DFT results

Formula	Space group	Case	Theory	Remark	Result
AmAt2·2H2O	C2/c, No. 15	-	r2SCAN	-	calculated band gap 0.65 eV
YCuGe2	P21/m	-	r2SCAN	-	Fermi-level DOS projected onto Y 4d orbitals (per eV per Y atom) 0.17; Fermi-level DOS projected onto Cu 3d orbitals (per eV per Cu atom) 0.035; Fermi-level DOS projected onto Ge 4s orbitals (per eV per Ge atom) 0.026; Fermi-level DOS projected onto Ge 4p orbitals (per eV per Ge atom) 0.12
Sc2HfSe4	Cmmm	-	r2SCAN	-	unscreened Drude ħω_p 4.05 eV; unscreened plasma energy (minimum over polarisation directions) 3.64 eV; lowest plasmon excitation energy 10.96 eV; solar energy absorption of an opaque layer 61 %; visible light transmittance of a 10 nm film 75 %; spectral width of the indefinite-permittivity range 0.00 eV
LaCuMgS3	P2_1/m, No. 11	-	r²SCAN shifted to the HSE06 gap	-	calculated absorption onset relative to the band gap 0.40 eV; direct optical absorption onset E_onset at 10 μm⁻¹ 3.44 eV; absorption coefficient at 589 nm from direct transitions 0.41 per μm; η_max of an ideal 0.5 μm thick solar cell (direct transitions only) 14.8 %
ScMn2Al4	I4/mmm, No. 139	fixed ScMn2Ga4 cell	r2SCAN	-	net magnetic moment μ 0.64 μB/atom
Mg2SiSe4	Pnma, No. 62	-	r2SCAN	-	S11 at 0 K 16.5 1/TPa; S22 at 0 K 16.9 1/TPa; S33 at 0 K 9.27 1/TPa; S12 at 0 K -6.38 1/TPa; S13 at 0 K -2.20 1/TPa; S23 at 0 K -2.23 1/TPa
Zr2PtS6	P-3m1, No. 164	ε_[1-100] = +1%, uniaxial	TASK	-	calculated minimum direct band gap 1.811 eV
Mn3NiN antiperovskite	-	(111) surface, a half layer of N termination above Mn3Ni	r2SCAN	-	surface formation energy 1.83 J/m2
Fm-3m Rb2Te(111) covered by Fm-3m NbN(100), lattice match 2	-	-	r²SCAN+rVV10	-	shortest distance across the interface 3.12 angstrom; interface dipole 1.58 eV
Sr2Zn4GeSi3	P-4m2	-	r2SCAN	-	G 38.3 GPa; elastic modulus (E) 97.3 GPa; Poisson's ratio (μ) 0.27; density ρ 5.09 g/cm^3; bulk modulus under hydrostatic loading 70.3 GPa; universal elastic anisotropy index 0.20
BaPdTe	I41md	-	HSE06	-	calculated min. direct gap 1.07 eV; calculated electronic band gap Eg with SOC included 1.06 eV; calculated minimum direct band gap with spin-orbit coupling 1.06 eV
1L MoSe2 supported on NiTe2	-	-	r²SCAN+rVV10 with HSE06 band edges	this method failed a lab check: a barrier's change between two contacts, against spectra	n-type barrier height 0.807 eV; p-type barrier height 0.998 eV
perovskite YVO3	Pnma, No. 62	neutral yttrium vacancy defect, yttrium chemical potential at its upper limit	r²SCAN+U	-	change in total magnetization -3 Bohr magnetons
C13H11CuN3O2S	P-1	-	r²SCAN+rVV10	-	valence-band effective DOS at 300 K 1.1e+21 cm⁻³; VB1–VB2 splitting in the spin channel of the VBM 0.03 eV; depth of the opposite-spin valence-band top below the VBM 0.02 eV
LaPS	Pnma	holes	r²SCAN + spin-orbit coupling	The undoped crystal's own electrons and holes change the coefficient by 10 μV/K or more up to 10¹⁹ per cm³ at 600 K and up to 10²⁰ at 900 K, and the second set's often at heavier doping and lower temperature too. Those values, of which some even have their sign reversed, hang on the gap, and on giving electrons and holes the same relaxation time. r2SCAN usually makes a gap too narrow. HSE06 gives these bands a gap of 0.73 eV	thermopower at 300 K for a doping level of 1e+18 cm⁻³ 644 μV K⁻¹; thermopower at 300 K for a doping level of 1e+19 cm⁻³ 446 μV K⁻¹; thermopower at 300 K for a doping level of 1e+20 cm⁻³ 248 μV K⁻¹; thermopower at 300 K for a doping level of 1e+21 cm⁻³ 75 μV K⁻¹
YFeSn3	Amm2, No. 38	-	r2SCAN	-	net magnetic moment μ 0.00 μB/atom